Within r2SCAN+rVV10, La4SnAs2Te in P2/m is found to have a colour CIELAB (L*) of 65, a colour CIELAB (a*) of -1, a colour CIELAB (b*) of 0.00 and a colour CIELAB (C*) of 1.
Within r²SCAN, Cu2MnRh in P4/mmm is found to have a colour CIELAB (L*) of 83, a colour CIELAB (a*) of 2, a colour CIELAB (b*) of 0.00 and a colour CIELAB (C*) of 2.